{"formula": "cation-ordered rock-salt Li₃NbO₄", "xc": "r2SCAN meta-GGA", "cell volume V [Å³]": 592.0, "number of atoms in the cell": 64, "volume per atom [Å³]": 9.250}
{"formula": "hcp Al", "xc": "EAM (force field)", "cell volume V [Å³]": 33.97, "number of atoms in the cell": 2}
{"formula": "Hf2ZrSe6", "sg": "C2/m", "xc": "PBE+D3(BJ)", "cell volume V [Å³]": 436.8, "number of atoms in the cell": 18}
{"formula": "tetragonal Ge5 Si3 Sn2", "sg": "I4̄m2, No. 119", "xc": "LAK", "cell volume V (20 atoms) [Å³]": 505.0}
{"formula": "cubic Cu1 Mg1 Rh1 Sc1", "sg": "F4̄3m, No. 216", "xc": "OFR2", "cell volume V [Å³]": 250.3, "number of atoms in the cell": 16}
{"formula": "tetragonal LiYO₂", "xc": "DFT (PBE)", "cell volume V (16 atoms) [Å³]": 208.2}
{"formula": "tetragonal Cr1 Ga2 Nb5", "sg": "P4̄m2, No. 115", "xc": "DFT (PBEsol)", "cell volume V [Å³]": 128.2, "number of formula units Z": 1}
{"formula": "Ca2VWO6", "sg": "P21/c", "xc": "r2SCAN+U", "cell volume V [Å³]": 231.0, "number of formula units Z": 2, "volume per atom [Å³]": 11.55}
{"formula": "rhombohedral N2 Na1 O2 Ti3", "sg": "R3̄m, No. 166", "xc": "r2SCAN meta-GGA", "cell volume V (hexagonal axes) [Å³]": 239.5, "number of formula units Z": 3, "volume per atom [Å³]": 9.980}
{"formula": "cubic Au1 Ba2 P1", "sg": "Fm3̄m, No. 225", "xc": "r2SCAN+rVV10", "cell volume V (16 atoms) [Å³]": 478.9}
{"formula": "monoclinic Ba1 Gd2 I4 K1 N1 O1", "sg": "C2/m, No. 12", "xc": "r2SCAN+rVV10", "cell volume V [Å³]": 1291, "number of atoms in the cell": 40}
{"formula": "monoclinic Os10 Sc5 Ta3 Zr2", "sg": "C2/m, No. 12", "xc": "r2SCAN meta-GGA", "cell volume V (40 atoms) [Å³]": 656.8}
{"formula": "triclinic Fe3 O12 Sc4 V1", "sg": "P1̄, No. 2", "xc": "r2SCAN meta-GGA", "cell volume V (20 atoms) [Å³]": 205.2, "volume per atom [Å³]": 10.26}
{"formula": "cubic Co1 Mg6 O8", "sg": "Fm3̄m, No. 225", "xc": "r2SCAN+U", "cell volume V [Å³]": 579.6, "number of formula units Z": 4}
{"formula": "orthorhombic Cu2 Ga3 Ni1 Sc2 Zr1", "sg": "Amm2, No. 38", "xc": "vdW-DF3-opt1", "cell volume V (18 atoms) [Å³]": 279.8}
{"formula": "GaInAlN3", "sg": "P4mm", "xc": "PET-OMat-S (machine-learned potential)", "cell volume V (Z = 2) [Å³]": 135.0, "volume per atom [Å³]": 11.25}
{"formula": "tetragonal Ga1 Sr3", "sg": "P4/mmm, No. 123", "xc": "PET-OMat-S (machine-learned potential)", "cell volume V [Å³]": 167.9, "number of formula units Z": 1}
{"formula": "La2SnN", "sg": "R-3m", "xc": "SevenNet-l3i5 (machine-learned potential)", "cell volume V (hexagonal axes, Z = 3) [Å³]": 295.7, "volume per atom [Å³]": 24.64}
{"formula": "orthorhombic Al6 Co1 Rh2 Ru3", "sg": "Cmmm, No. 65", "xc": "PET-OMat-S (machine-learned potential)", "cell volume V [Å³]": 318.2, "number of formula units Z": 2}
{"formula": "Ta2WN2", "sg": "I4/mmm", "xc": "r2SCAN meta-GGA", "cell volume V (Z = 2) [Å³]": 117.6}
{"formula": "C14 ScFe₂", "xc": "rev-vdW-DF2", "cell volume V (Z = 4) [Å³]": 162.8}
{"formula": "cubic Mo3 Ta5", "sg": "Im3̄m, No. 229", "xc": "r2SCAN meta-GGA", "cell volume V (16 atoms) [Å³]": 271.2}
{"formula": "tetragonal Au5 Os4", "sg": "I4/mmm, No. 139", "xc": "HSE06 hybrid DFT", "cell volume V [Å³]": 285.9, "number of formula units Z": 2}
{"formula": "trigonal Bi2 Ce1 Li3", "sg": "P3̄m1, No. 164", "xc": "DFT (PBEsol)", "cell volume V [Å³]": 138.1, "number of formula units Z": 1, "volume per atom [Å³]": 23.02}
{"formula": "Ga2TeS2", "sg": "Cc", "xc": "r2SCAN meta-GGA", "cell volume V [Å³]": 502.2, "number of formula units Z": 4}
{"formula": "tetragonal Li3 O4 Sb1", "sg": "I4/mmm, No. 139", "xc": "PET-OMAD-S (machine-learned potential)", "cell volume V [Å³]": 146.5, "number of formula units Z": 2, "volume per atom [Å³]": 9.154}
{"formula": "tetragonal Al1 Fe1 La2 O6", "sg": "P4/mmm, No. 123", "xc": "DFT (PBE)", "remark": "doubtful", "cell volume V (Z = 1) [Å³]": 111.7}
{"formula": "Cs2RbScF6", "sg": "Fm-3m", "xc": "r2SCAN meta-GGA", "cell volume V [Å³]": 823.1, "number of atoms in the cell": 40}
{"formula": "cubic Pt1 Rh7", "sg": "Fm3̄m, No. 225", "xc": "BEEF-vdW", "cell volume V (32 atoms) [Å³]": 463.1}
{"formula": "rhombohedral Ca3 Y1", "sg": "R3̄m, No. 166", "xc": "r2SCAN meta-GGA", "cell volume V (hexagonal axes) [Å³]": 483.4, "number of formula units Z": 3}
{"formula": "hexagonal Au2 In1 Sb2", "sg": "P6₃/mmc, No. 194", "xc": "DFT (PBEsol)", "cell volume V (Z = 2) [Å³]": 239.7, "volume per atom [Å³]": 23.97}
{"formula": "triclinic As1 O4 V1", "sg": "P1̄, No. 2", "xc": "r2SCAN meta-GGA", "cell volume V (12 atoms) [Å³]": 204.6}